According to r2SCAN+rVV10, R3m GeTe(11-20) on Fm-3m Cs2ZrCl6(110) has a work of separation W_sep of 0.136 J m⁻², a shortest interfacial contact distance of 3.16 Å and a dipole potential step across the interface of 0.161 eV.

At the r2SCAN+rVV10 level, P6_3/mmc Cd (0001) on Fm-3m Cu (111), fit 3 shows a work of separation W_sep of 2.02 J m⁻², a shortest interfacial contact distance of 2.55 Å and a contact potential difference Φ(film) − Φ(substrate) of -0.931 eV.

According to r2SCAN+rVV10, R-3m Bi2Te2S (0001) on F-43m InAs (111)A has a work of separation W_sep of 0.35 J m⁻² and a shortest interfacial contact distance of 2.55 Å.

According to r2SCAN+rVV10, Fd-3m TiW (100) [bcc (100)] on Im-3m W (100), fit 3 has a work of separation W_sep of 7.79 J m⁻², a shortest interfacial contact distance of 2.72 Å and a contact potential difference Φ(film) − Φ(substrate) of -0.623 eV.

According to r2SCAN+rVV10, the RuO2 (100)/Pt (001) interface has a work of separation W_sep of 2.03 J m⁻², a work of adhesion (capped at twice the metal surface energy) of 2.03 J m⁻², a contact angle of 101 ° and an interfacial distance of 1.42 Å.

According to r2SCAN+rVV10, P6_3/mmc Os (0001) on P4_2/nmc HfO2 (101) (remark: this method failed a lab check: work of separation) has a work of separation W_sep of 1.53 J m⁻².

At the r2SCAN+rVV10 level, Fm-3m TbAs(100) on Pnma BaCeO3(010) (remark: this method failed a lab check: work of separation) shows a work of separation W_sep of 0.97 J m⁻².

According to r2SCAN+rVV10, R-3m BaGeF6 (01-12) on I-42d AgInSe2 (110) has a work of separation W_sep of 0.358 J m⁻², a shortest interfacial contact distance of 2.33 Å and a dipole potential step across the interface of -0.367 eV.

According to r2SCAN+rVV10, P2_1/c Pd7Se2 (001) on Fm-3m LaSe (100) has a work of separation W_sep of 2.27 J m⁻², a shortest interfacial contact distance of 2.43 Å and a contact potential difference Φ(film) − Φ(substrate) of 2.71 eV.

At the r2SCAN+rVV10 level, R-3c LaAlO3 (10-14) on Pnma YScO3 (100) shows a work of separation W_sep of 3.31 J m⁻², a shortest interfacial contact distance of 1.91 Å and a dipole potential step across the interface of 0.158 eV.

According to r2SCAN+rVV10, P41212 TeO2(101) on R-3m SrNiF6(11-20) has a work of separation W_sep of 0.329 J m⁻², a shortest interfacial contact distance of 2.39 Å and a dipole potential step across the interface of -1.12 eV.

At the r2SCAN+rVV10 level, P-3m1 HfTe2 (0001) on P6/mmm LaZn5 (0001) shows a work of separation W_sep of 0.750 J m⁻², a shortest interfacial contact distance of 2.80 Å and a contact potential difference Φ(film) − Φ(substrate) of 1.20 eV.

According to r2SCAN+rVV10, Pmmn Ag3Sn (021) on Cmce P (010) (remark: this method failed a lab check: work of separation) has a work of separation W_sep of 0.66 J m⁻².

At the r2SCAN+rVV10 level, P-31m BaSb2O6 (10-12) on Cmce Bi2TeO6 (010) shows a work of separation W_sep of 1.50 J m⁻², a shortest interfacial contact distance of 2.04 Å and a dipole potential step across the interface of -0.37 eV.

According to r2SCAN+rVV10, P6_3/mmc InSe (0001) on Pbam Pb3O4 (110) has a work of separation W_sep of 0.248 J m⁻², a shortest interfacial contact distance of 3.13 Å and a dipole potential step across the interface of 0.0713 eV.

At the r2SCAN+rVV10 level, Fm-3m Au (100) on R-3m NaN3 (01-12) (remark: this method failed a lab check: work of separation) shows a work of separation W_sep of 0.47 J m⁻².